According to r²SCAN, RhPS [#29] has an electron effective mass along c of 0.45 m_0, a me* along a of 0.56 m_0 and a me*[010] of 1.1 m_0.
According to r2SCAN+rVV10, for its lowest face, Nb3N2 [R-3c] has a surface energy γ of 2.54 J/m² and a WF of 4.02 eV.